Calculated properties

Ge on the Hf site (Ge<sub>Hf</sub>) in scheelite hafnium germanate was studied in r2SCAN with HSE06 band edges (remark: further charges may be stable), where its emission width at 300 K (hole capture at charge -2) equals 0.66 eV.
Within r2SCAN+rVV10, Fm-3m Rb2TeCl6(110) on Pa-3 MgTe2(110), fit 2 is found to have a work of separation of 0.226 J/m², a shortest distance across of 2.67 Å and an interface dipole of -1.30 eV.
Within DFT (r2SCAN), Pa<sub>2</sub>AmO<sub>7</sub> (R-3m) is found to have a sizes of spin moments (with spin-orbit coupling, Am) of 4.42 μB.
Hf3Cu2Zn9 (Immm) was studied in DFT (r2SCAN), where its colour CIELAB (L*) equals 76, its colour CIELAB (a*) equals 3, its colour CIELAB (b*) equals 5 and its colour CIELAB (C*) equals 6.
CrCu<sub>3</sub> (I4/mmm) was studied in DFT (r2SCAN), where its density of states within about 0.4 eV of the Fermi level equals 0.272 states/eV per atom, its shear modulus (Hill average) equals 57.98 GPa, its Young's modulus (Hill average) equals 152.8 GPa, its highest zone-centre vibration of the computed cell equals 267.6 cm⁻¹, its largest spin moment on one atom equals 3.482 μB and its orbital moment of the most magnetic element equals -0.016 μB.
Within r2SCAN+U, CaTiO(PO<sub>4</sub>) (C2/c) is found to have an electron effective mass of 2.00 m_e.
Within HSEsol, Mg<sub>8</sub>Cd<sub>23</sub>GeSe<sub>32</sub> (P-42m) is found to have a computed band gap of 1.11 eV.
ordered Ba<sub>0.25</sub>Ca<sub>0.75</sub>Se (P4/mmm) was studied in r2SCAN+rVV10, where its energy above hull equals 78 meV/atom, its cohesive energy equals 4.73 eV/atom and its density equals 4.13 g/cm³.